Calculated properties

r²SCAN gives Sr₂Hf₃O₈ in C2/m (temperature: 600 K) a lattice thermal conductivity along the a axis within a single 100 nm grain of 1.8 W m-1 K-1, a b-axis lattice thermal conductivity of a single 100 nm grain of 2.7 W m-1 K-1 and an intragranular κ_lat along the c axis (grain size 100 nm) of 3.0 W m-1 K-1.